LaNiSn2 (space group Cmcm) | r2SCAN | unit cell volume 376.8 Å³ | number of atoms in the cell 16
ZnSiN2 (space group R-3m) | PET-OMat-S (machine-learned potential) | volume of the unit cell (hexagonal axes, Z = 3) 105.5 Å³
Na2MgZnAs2 (space group P-4m2) | PET-MAD-S 1.6 (machine-learned potential) | volume of the conventional unit cell (6 atoms) 127.2 Å³
KBe2BO3F2 (space group R32) | r2SCAN | cell volume (hexagonal axes, 27 atoms) 314.2 Å³
BiSbSeTe2 (space group P2_1/m) | PBE+D3(BJ) | unit cell volume (Z = 2) 309.7 Å³
InTe (space group I4/mcm) | PBEsol | cell volume V (16 atoms) 487.2 Å³
SrAl3Si (space group P4/nmm) | r2SCAN | unit-cell volume 212.7 Å³ | number of atoms in the cell 10
SnGe (space group C2/m) | PBEsol | cell volume V 180.5 Å³ | number of formula units Z 4
CuAl2O4 (space group P4_122) | r2SCAN+U | cell volume 262.9 Å³ | number of formula units Z 4
K3SmGa3B12S12I (space group P6322) | HSE06 | conventional cell volume 1357 Å³ | number of atoms in the cell 64
CaHfF6 (space group Fm-3m) | SevenNet-l3i5+D3(BJ) (machine-learned potential) | unit cell volume 618.3 Å³ | number of atoms in the cell 32 | volume per atom 19.32 Å³
(PCl4)(TeCl5) (space group P4/n) | r2SCAN+D4 | cell volume 641.3 Å³ | number of formula units Z 2 | volume per atom 29.15 Å³
TlFeW2O8 (space group P2/c) | PBE+U | cell volume V 332.4 Å³ | number of formula units Z 2
In5As3Sb2 (space group I-4m2) | MACE-MPA-0 (machine-learned potential) | cell volume V (20 atoms) 643.9 Å³ | volume per atom 32.20 Å³
BaSrZn2O2S2 (space group Amm2) | PBEsol | cell volume 288.0 Å³ | number of formula units Z 2 | volume per atom 18.00 Å³
IrNi3 (space group C2/m) | SevenNet-0 (machine-learned potential) | conventional cell volume (Z = 2) 94.83 Å³
CaTiSiO5 (space group C2/c) | MS2 | unit cell volume 368.3 Å³ | number of atoms in the cell 32
YB3O6 (space group P2_1) | r2SCAN | volume of the unit cell (20 atoms) 168.0 Å³ | volume per atom 8.400 Å³
MoTaCN (space group P31m) | PET-OMat-S (machine-learned potential) | unit-cell volume (Z = 3) 136.4 Å³ | volume per atom 11.37 Å³
Cs3RbOI2 (space group Immm) | r2SCAN | volume of the unit cell 639.9 Å³ | number of atoms in the cell 14
Sr2H3NO6 (space group P-62m) | PBEsol | unit cell volume (12 atoms) 132.0 Å³ | volume per atom 11.00 Å³
TiNi6Cu (space group P4/mmm) | r2SCAN | cell volume V 88.48 Å³ | number of atoms in the cell 8
KPrTe2 (space group R-3m) | r2SCAN | unit-cell volume (hexagonal axes, 12 atoms) 458.0 Å³
SrNiN (space group P4/mmm) | r2SCAN | conventional cell volume 51.18 Å³ | number of formula units Z 1 | volume per atom 17.06 Å³